DFT results

PET-OMAD-S (machine-learned potential) gives chalcopyrite CuInS2 in I-42d a mean linear thermal expansion coefficient at 300 K of 5.316 10⁻⁶/K, a mean Grüneisen parameter at 300 K of 0.630, a heat capacity at constant pressure at 300 K of 92.00 J/(mol K) and an entropy at 298.15 K of 136.56 J/(mol K). DFT (r2SCAN) gives Mo3Ir in Pm-3n a mean linear thermal expansion coefficient at 300 K of 7.233 10⁻⁶/K, a mean Grüneisen parameter at 300 K of 2.477, a heat capacity at constant pressure at 300 K of 99.36 J/(mol K) and an entropy at 298.15 K of 143.72 J/(mol K). DFT (PBEsol) gives B2 ScPt in Pm-3m a mean linear thermal expansion coefficient at 300 K of 13.47 10⁻⁶/K, a mean Grüneisen parameter at 300 K of 2.640, a heat capacity at constant pressure at 300 K of 50.08 J/(mol K) and an entropy at 298.15 K of 86.24 J/(mol K). DFT (PBEsol) predicts that cubic MoV₃ in Fm3̄m has a mean linear thermal expansion coefficient at 300 K of 7.199 10⁻⁶/K, a mean Grüneisen parameter at 300 K of 1.604, a heat capacity at constant pressure at 300 K of 96.08 J/(mol K) and an entropy at 298.15 K of 111.44 J/(mol K). DFT (PBEsol) predicts that calcite LuBO₃ in R3̄c has a mean linear thermal expansion coefficient at 300 K of 2.231 10⁻⁶/K, a mean Grüneisen parameter at 300 K of 0.409, a heat capacity at constant pressure at 300 K of 82.55 J/(mol K) and an entropy at 298.15 K of 90.25 J/(mol K). In experiments on LuBO3 (R-3c), the linear thermal expansion coefficient is 1.5 10⁻⁶/K (calcite, along a). DFT (PBEsol) gives tetragonal HgAgCuSiTe₄ in I4̄ a mean linear thermal expansion coefficient at 300 K of 7.434 10⁻⁶/K, a mean Grüneisen parameter at 300 K of 0.853, a heat capacity at constant pressure at 300 K of 191.92 J/(mol K) and an entropy at 298.15 K of 350.56 J/(mol K). DFT (r2SCAN) gives monoclinic NbYO₄ in P2/c a mean linear thermal expansion coefficient at 300 K of 7.000 10⁻⁶/K, a mean Grüneisen parameter at 300 K of 1.295, a heat capacity at constant pressure at 300 K of 114.06 J/(mol K) and an entropy at 298.15 K of 107.34 J/(mol K). DFT (PBEsol) predicts that A15 AlMo₃ in Pm3̄n has a mean linear thermal expansion coefficient at 300 K of 5.864 10⁻⁶/K, a mean Grüneisen parameter at 300 K of 1.681, a heat capacity at constant pressure at 300 K of 91.20 J/(mol K) and an entropy at 298.15 K of 100.52 J/(mol K). As measured, AlMo3 (Pm-3n) has a linear thermal expansion coefficient of 8 10⁻⁶/K (approximate).